With r2SCAN meta-GGA, we obtain for Sc2CrO6 (I-42m) a conventional cell volume of 209.7 Å³ and a number of formula units Z of 2.
Calculations on Cu2AgAu3 (P4/mmm) with r2SCAN meta-GGA yield a unit cell volume of 92.82 Å³, a number of formula units Z of 1 and a volume per atom of 15.47 Å³.
Calculations on IrCoSi2 (P21) with DFT (PBEsol) yield a unit cell volume (Z = 2) of 95.97 Å³.
Calculations on PbCN2 (lead cyanamide) (R3) with r²SCAN+rVV10 yield a unit-cell volume (hexagonal axes) of 520.6 Å³, a number of formula units Z of 9 and a volume per atom of 14.46 Å³.
With EAM (force field), we obtain for TiCuNiAl (F-43m) a cell volume of 226.6 Å³ and a number of atoms in the cell of 16.
With GAM, we obtain for NbCoSi (F-43m) a unit cell volume of 173.1 Å³ and a number of atoms in the cell of 12.
Calculations on Fe4PbSi3 (R3) with MACE-MPA-0 (machine-learned potential) yield a volume of the unit cell (hexagonal axes) of 316.3 Å³ and a number of atoms in the cell of 24.
With r²SCAN+D3(BJ), we obtain for Sc4Y3N7 (C2/m) a unit cell volume (28 atoms) of 355.1 Å³.
Calculations on Ba6Sr7Ca16 (Fm-3m) with r2SCAN meta-GGA yield a volume of the unit cell (Z = 4) of 6273 Å³.
Calculations on Y3Sc2GaN6 (C2/m) with DFT (PBEsol) yield a unit cell volume of 301.7 Å³, a number of atoms in the cell of 24 and a volume per atom of 12.57 Å³.
Calculations on Ba2SrCl6 (P-62m) with r2SCAN meta-GGA yield a unit cell volume (Z = 1) of 251.2 Å³.
Calculations on Na2LaScTe4 (P2/m) with r2SCAN meta-GGA yield a volume of the unit cell (Z = 1) of 256.6 Å³.
Calculations on InSe (indium monoselenide) (R3m) with DFT-LDA yield a volume of the conventional unit cell (hexagonal axes) of 334.4 Å³, a number of formula units Z of 6 and a volume per atom of 27.87 Å³.
Calculations on SnSi7 (Pmm2) with GFN1-xTB (tight binding) yield a volume of the conventional unit cell (8 atoms) of 183.6 Å³.
With DFT (PBEsol), we obtain for Cd2ZnO3 (P-6m2) a conventional cell volume (Z = 2) of 167.9 Å³.
Calculations on Al3BN2P2 (P-4m2) with r2SCAN meta-GGA yield a volume of the unit cell of 102.8 Å³, a number of atoms in the cell of 8 and a volume per atom of 12.84 Å³.
Calculations on CdPtNiPb (F-43m) with r²SCAN-L yield a volume of the unit cell (16 atoms) of 289.0 Å³.
Calculations on Na2PdH3 (Cmmm) with HSE06 hybrid DFT yield a unit-cell volume of 360.7 Å³ and a number of atoms in the cell of 24.
With rev-vdW-DF2, we obtain for PtSiCSn (R3m) a unit cell volume (hexagonal axes, Z = 3) of 184.9 Å³.
Calculations on In (indium) (Pm-3m) with revPBE yield a cell volume V of 30.67 Å³ and a number of atoms in the cell of 1.
Calculations on Sr4AsP3F4 (Cm) with HSE06 hybrid DFT yield a cell volume of 472.8 Å³, a number of atoms in the cell of 24 and a volume per atom of 19.70 Å³.
Calculations on NaTiO3 (P4mm) with DFT (PBEsol) yield a unit cell volume of 65.27 Å³ and a number of formula units Z of 1.
With r²SCAN+D3(BJ), we obtain for AgCu6In (P-6m2) a conventional cell volume of 105.3 Å³, a number of formula units Z of 1 and a volume per atom of 13.16 Å³.
Calculations on In3GaAlAs5 (R3m) with DFT (PBEsol) yield a unit cell volume (hexagonal axes) of 780.4 Å³ and a number of atoms in the cell of 30.
Calculations on spinel zinc thioaluminate with DFT (PBEsol) yield a unit-cell volume of 992.5 Å³, a number of formula units Z of 8 and a volume per atom of 17.72 Å³.
With r²SCAN+rVV10, we obtain for RaHgBr4 (I41/amd) a unit-cell volume (24 atoms) of 1012 Å³.
Calculations on Sc3Pd12Ga (P4/mmm) with r2SCAN meta-GGA yield a volume of the unit cell (16 atoms) of 247.0 Å³ and a volume per atom of 15.44 Å³.
Calculations on Ca2ReRh3 (R-3m) with SevenNet-0 (machine-learned potential) yield a volume of the conventional unit cell (hexagonal axes, Z = 3) of 334.2 Å³.
With r2SCAN meta-GGA, we obtain for antifluorite Rb2Te (Fm-3m) a conventional cell volume (Z = 4) of 626.8 Å³.
Calculations on AgPt2BiO4 (I4/mmm) with MACE-MPA-0 (machine-learned potential) yield a unit cell volume (16 atoms) of 222.2 Å³ and a volume per atom of 13.89 Å³.
Calculations on Cd2Hg3Te5 (R3m) with r2SCAN meta-GGA yield a unit-cell volume (hexagonal axes) of 1064 Å³, a number of formula units Z of 3 and a volume per atom of 35.46 Å³.
With r2SCAN meta-GGA, we obtain for κ-Fe3AlC (Pm-3m) (remark: doubtful) a unit-cell volume of 54.31 Å³, a number of atoms in the cell of 5 and a volume per atom of 10.86 Å³.